DFT results

formula, space group, case, experiment, functional, remark, magnetic moment [μ_B/atom]
tetragonal Mn8Cr, I4/mmm, in the unit cell of V8Cr, -, MS1, doubtful, 1.2
orthorhombic TlU3O9, Cmmm, -, -, r2SCAN+U, -, 0.0
hexagonal CoMoN2, P6_3/mmc, -, -, r²SCAN, -, 0.0
LaMg2Ni9, R-3m, -, -, r²SCAN, -, 0.3
rhombohedral Y5Ni19, R-3m, -, -, r²SCAN, -, 0.2
Y3Rh, Pnma, -, -, r²SCAN, -, 0.1
Zr2S, Pnnm, -, -, r²SCAN, -, 0.0
rhombohedral CeThO4, R-3m, -, -, HSE06, -, 0.0
Fe4IrAl5, -, "(110) film, about 8 Å thick, with Zn for the outermost Al", -, r²SCAN, -, 1.0
rhombohedral Mg2PtTe, R-3m, -, -, r²SCAN, -, 0.0
CdI2-type VCl2, P-3m1, -, -, PBEsol, in its own antiferromagnetic order, 0.0
orthorhombic MgZn2S3, Cmc2_1, -, -, r²SCAN, -, 0.0
tetragonal Nb2MnPt9, P4/mmm, -, -, PBEsol, -, 0.4
monoclinic CaLa2IrO6, P2_1/c, -, -, r²SCAN, -, 0.1
MnNi4, Cmmm, -, "Ni0.8Mn0.2 (alloy): saturation moment per atom = 0.43 μB (96 K, at elevated temperature, not extrapolated to 0 K, magnetization)", r²SCAN, -, 1.3
Fe3Co4, -, "(001)-oriented film, approx. thickness: 10 Å, orientation: {100} (parent cubic basis), substitution: Pd for outermost Co", -, r²SCAN, -, 1.9
PtNiO2, R-3m, -, -, N12, not the ground state, 0.3
tetragonal Mg2SnSiAs4, I-4, -, -, r2SCAN+rVV10, -, 0.0
monoclinic Cu(HSeO3)2, P2_1/c, -, -, r²SCAN, -, 0.0
tetragonal La4Co3IrGe4, I-42m, -, -, PBEsol, -, 0.1
monoclinic FeCo2Pt8, C2/m, -, -, r²SCAN, -, 0.9
orthorhombic GaNbI8, Cmcm, -, -, r2SCAN+U, -, 0.0
mawsonite (Cu6Fe2SnS8), -, -, -, r²SCAN, -, 0.0
tetragonal Cs2NpSe4, I4/mmm, -, -, r2SCAN+rVV10, -, 0.1